ordered RuGe0.5Si0.5 (P4/mmm) / r²SCAN / Si 3p PDOS per atom integrated over occupied states 2.5 / occupied Si 3p band centre relative to E_F -5.36 eV